| Crystal | Space group | Theory | Remark | κ_lat anisotropy ratio (max/min) at 300 K from BTE calculations using r2SCAN with a Hubbard U correction | κ_lat along the lowest-conductivity axis (T = 300 K, BTE, r²SCAN+U) [W/m-K] | Mean phonon thermal conductivity κph at 300 K calculated using r2SCAN with a Hubbard U correction [W/m-K] |
|---|---|---|---|---|---|---|
| copper iodate (Cu(IO3)2) | P2_1 | Boltzmann equation in r2SCAN+U | without scattering by spins | 1.84 | 1.18 | 1.60 |